Simulation summary

vdW-DF-cx predicts that a two-dimensional crystal of tungsten ditelluride (space group P-6m2, #187) (3 layers) has an energy of cleavage of 0.4 J/m². r²SCAN+rVV10 gives a two-dimensional crystal of NbSn2S6 (space group C2/m, #12) (1 layer) an energy of cleavage of 0.3 J/m². rVV10 predicts that a two-dimensional crystal of SnTeS4 (space group Pmn2_1, #31) (2 layers) has an energy of cleavage of 0.4 J/m². r²SCAN+D3(BJ) gives a sheet of In3Ga3Se4Te2 (space group Cm) (2 layers) an energy of cleavage of 0.3 J/m².